Calculated properties

We ran r2SCAN + spin-orbit coupling on YZnInSe3 (Cmcm, orthorhombic) and found that its intrinsic a-axis conductivity per unit relaxation time (σa/τ) at T = 900 K is 0.00025 ×10¹⁸ per Ω m s, its σbb/τ at zero doping and T = 900 K is 0.00011 ×10¹⁸ per Ω m s and its intrinsic electrical conductivity in the c direction divided by the relaxation time at 900 K is 0.00011 ×10¹⁸ per Ω m s.
When Al vacancy in CuAlSnSe4 (I-4) is calculated with r2SCAN+rVV10 with HSE06 band edges (remark: further charges may be stable), the number of unpaired electrons (q = -2) is 1 and the number of unpaired electrons (q = -3) is 0.00.
When Ti2Pt2In (P4_2/mnm, tetragonal) is calculated with r2SCAN meta-GGA, the indium 5p occupation number per atom is 2.5 and the band center ε_5p − EF of occupied In states is -3.30 eV.
When BiSF (Pnma) is calculated with r2SCAN + spin-orbit coupling, the undoped electrical conductivity over relaxation time at 900 K is 0.00037 ×10¹⁸ per Ω m s.